Calculated properties

* gallium monophosphide: r²SCANh unit-cell volume (8 atoms) 161.7 Å³, volume per atom 20.21 Å³